DFT results

Cu3Mn(PO4)4 [Pm, No. 6]; r²SCAN+U; density: 4.07 g/cm^3
Hf2PdAu3 [P4mm, No. 99]; DFT-PBEsol (remark: without LO-TO splitting); highest optical phonon frequency at Γ: 168 cm-1
CsBiSeS [Cm, No. 8]; DFT-PBEsol (remark: doubtful); ε(0): 33.8
VNbO5 [P4/nmm]; PBEsol+U+D3(BJ)-ATM; volume per atom: 13.0 A^3/atom
BaEuO2 [R-3m]; DFT-r2SCAN; density: 7.29 g/cm^3; E_hull (compound itself excluded from the hull): 22 meV per atom; energy of cohesion: 5.35 eV per atom; Fermi-level density of states: 0.77 per eV per atom
ordered Mg0.5Zn0.5S [I-42d, No. 122]; DFT-r2SCAN; calculated energy band gap: 3.39 eV
CuZnTe2 [R3m, No. 160]; r²SCAN+rVV10 (remark: metallic, and in good metals electrons carry most of the heat); ratio of bulk modulus to shear modulus: 3.44; longitudinal speed of sound: 3.63 km s⁻¹; transverse sound velocity: 1.66 km s⁻¹; mean sound velocity v_m: 1.87 km s⁻¹; Debye temperature (Θ_D): 188 K; theoretical minimum κ_L: 0.44 W/(m·K)
SrBON [P2_1/c, No. 14]; DFT-r2SCAN; ratio of bulk modulus to shear modulus: 2.13; longitudinal speed of sound: 5.75 km s⁻¹; transverse sound velocity: 3.09 km s⁻¹; mean sound velocity v_m: 3.45 km s⁻¹; Debye temperature (Θ_D): 440 K; theoretical minimum κ_L: 1.2 W/(m·K)